First-principles data

* Mn6CoRu (space group Cmmm): DFT-r2SCAN largest atomic moment 3.64 μB, magnetisation 0.96 T, size of the spin polarisation at Fermi level 3 %, lead of parallel spins over the best other order -286 meV per magnetic atom
* URhSi2 (space group Pnma): DFT-r2SCAN largest atomic moment 2.19 μB, magnetisation 0.00 T, size of the spin polarisation at Fermi level 0.00 %, lead of parallel spins over the best other order -68 meV per magnetic atom
* Ti3Zn2Ga (space group P4/mmm): r2SCAN+rVV10 (remark: the magnetic order is undecided) largest atomic moment 0.72 μB, magnetisation 0.00 T, size of the spin polarisation at Fermi level 0.00 %, lead of parallel spins over the best other order -4 meV per magnetic atom
* Ta2NbS6 (space group Cmcm): DFT-r2SCAN largest atomic moment 0.45 μB, magnetisation 0.00 T, size of the spin polarisation at Fermi level 0.00 %, lead of parallel spins over the best other order -11 meV per magnetic atom
* L12 VAl3: DFT-r2SCAN largest atomic moment 1.86 μB, magnetisation 0.00 T, size of the spin polarisation at Fermi level 0.00 %, lead of parallel spins over the best other order -4 meV per magnetic atom
* V3MoO6 (space group R3): r2SCAN+rVV10 largest atomic moment 1.47 μB, magnetisation 0.00 T
* Ba3FeWN5 (space group Pnma): DFT-r2SCAN largest atomic moment 1.87 μB, magnetisation 0.00 T, lead of parallel spins over the best other order -8 meV per magnetic atom
* Sr2Fe3RuSi4 (space group P4/nmm): DFT-r2SCAN largest atomic moment 2.37 μB, magnetisation 0.00 T, size of the spin polarisation at Fermi level 0.00 %, lead of parallel spins over the best other order -45 meV per magnetic atom
* Magnéli phase V6O11: r2SCAN+U largest atomic moment 1.40 μB, magnetisation 0.542 T, lead of parallel spins over the best other order 5 meV per magnetic atom
* Ag16Hg7RhGe8O32 (space group P1): DFT-r2SCAN (remark: the magnetic order is undecided) largest atomic moment 0.67 μB, magnetisation 0.01 T, lead of parallel spins over the best other order -1 meV per magnetic atom
* CeNb2Sb4 (space group C2/m): r2SCAN+rVV10 largest atomic moment 0.96 μB, magnetisation 0.00 T, size of the spin polarisation at Fermi level 0.00 %, lead of parallel spins over the best other order -5 meV per magnetic atom
* CaMoO3 (space group Pbcm): r2SCAN+rVV10 largest atomic moment 0.84 μB, magnetisation 0.00 T, size of the spin polarisation at Fermi level 0.00 %, lead of parallel spins over the best other order -99 meV per magnetic atom
* LiCa2Mn2P3 (space group Cmcm): DFT-r2SCAN largest atomic moment 3.74 μB, magnetisation 0.00 T, lead of parallel spins over the best other order -375.4 meV per magnetic atom
* Cr2Mn3Ga (space group P4/mmm): DFT-r2SCAN largest atomic moment 3.77 μB, magnetisation 0.66 T, size of the spin polarisation at Fermi level 14 %
* VFe4CoSi2 (space group R3m): DFT-r2SCAN largest atomic moment 2.81 μB, magnetisation 0.00 T, size of the spin polarisation at Fermi level 0.00 %, lead of parallel spins over the best other order -20.9 meV per magnetic atom
* GeIr2O5 (space group Pm): DFT-r2SCAN (remark: the magnetic order is undecided) largest atomic moment 0.26 μB, magnetisation 0.01 T, size of the spin polarisation at Fermi level 1 %, lead of parallel spins over the best other order -4 meV per magnetic atom
* Fe9GaGe2 (space group I4/mmm): DFT-r2SCAN largest atomic moment 2.73 μB, magnetisation 1.82 T, size of the spin polarisation at Fermi level 43 %, lead of parallel spins over the best other order 47 meV per magnetic atom
* Ni2Pt3 (space group P4/m): DFT-r2SCAN largest atomic moment 0.98 μB, magnetisation 0.49 T, size of the spin polarisation at Fermi level 60 %, lead of parallel spins over the best other order 33 meV per magnetic atom
* NiTaO4 (space group I41md): DFT-r2SCAN largest atomic moment 0.97 μB, magnetisation 0.18 T, lead of parallel spins over the best other order 28 meV per magnetic atom
* SrCu2PdO4 (space group Ama2): r2SCAN+U largest atomic moment 0.59 μB, magnetisation 0.00 T, lead of parallel spins over the best other order -47 meV per magnetic atom
* Fe9Zn (space group R-3m): DFT-r2SCAN largest atomic moment 2.82 μB, magnetisation 2.30 T, size of the spin polarisation at Fermi level 64 %, lead of parallel spins over the best other order 37 meV per magnetic atom
* Np2O2S (space group P-3m1): DFT-r2SCAN largest atomic moment 3.27 μB, magnetisation 0.00 T
* Sc4MgMn (space group F-43m): DFT-r2SCAN largest atomic moment 3.42 μB, magnetisation 0.05 T, size of the spin polarisation at Fermi level 20 %, lead of parallel spins over the best other order 62 meV per magnetic atom
* LiGdHg30Se8S24 (space group Cm): r2SCAN+rVV10 (remark: the magnetic order is undecided) largest atomic moment 6.97 μB, magnetisation 0.05 T, lead of parallel spins over the best other order 0.0 meV per magnetic atom